Simulation summary

Ba2 Bi1 Br1 (R-3m) by r2SCAN+rVV10 → unit cell volume (hexagonal axes, Z = 3) 507.8 Å³
Ag2 Cu1 F4 (Cmmm) by r2SCAN+U → conventional cell volume 184.9 Å³, number of atoms in the cell 14, volume per atom 13.21 Å³
AgScIrPt (F-43m) by PET-MAD-S 1.6 (machine-learned potential) → unit cell volume (Z = 4) 259.9 Å³
BaSrHfTiO6 (Cm) by PBE → conventional cell volume 272.5 Å³, number of formula units Z 2
Cu2 Ge1 Te4 Zn1 (I-42m) by r2SCAN+rVV10 → unit cell volume 428.2 Å³, number of atoms in the cell 16
Ca2SeO (P4/mmm) by PBEsol → unit cell volume (Z = 1) 80.99 Å³
ordered CuIn0.5Ga0.5O2 (P-3m1) by r2SCAN → unit-cell volume 98.16 Å³, number of atoms in the cell 8
C3 Sc4 (R-3m) by PBEsol → volume of the conventional unit cell (hexagonal axes) 328.6 Å³, number of atoms in the cell 21